DFT results

| formula | symmetry | method | result |
|---|---|---|---|
| MnPdNi6 | P4/mmm | DFT (PBE) | cell volume 94.12 Å³; number of formula units Z 1; volume per atom 11.77 Å³ |
| Zn2Ge | Fm-3m | r2SCAN meta-GGA | cell volume 211.9 Å³; number of atoms in the cell 12 |
| Ra4HfO6 | R-3c | r2SCAN meta-GGA | cell volume (hexagonal axes, 66 atoms) 1307 Å³ |
| FeAu | P4/nmm | DFT (PBEsol) | cell volume (4 atoms) 57.19 Å³ |
| double perovskite barium gadolinium niobate | I4/m | r2SCAN meta-GGA | cell volume (Z = 2) 307.4 Å³; volume per atom 15.37 Å³ |
| Mo5Ge3 | I4/mcm | DFT (PBEsol) | cell volume 474.3 Å³; number of formula units Z 4 |
| TlIn4Br5 | Immm | DFT (PBEsol) | cell volume (20 atoms) 688.6 Å³ |
| ZnIn2S4 (zinc thioindate) | I-4 | r2SCAN+rVV10 | cell volume (Z = 2) 331.1 Å³ |
| Zn4S2SeTe | Pm | DFT (PBE) | cell volume 185.7 Å³; number of formula units Z 1 |
| LaAl7V6O18 | R-3 | HSE06 hybrid DFT | cell volume (hexagonal axes) 923.5 Å³; number of formula units Z 3; volume per atom 9.620 Å³ |
| PdCd3 | Pm-3m | PET-MAD-S 1.6 (machine-learned potential) | cell volume (4 atoms) 74.56 Å³; volume per atom 18.64 Å³ |
| vanadium aluminium carbide MAX phase | P6_3/mmc | rVV10 | cell volume (Z = 2) 96.71 Å³ |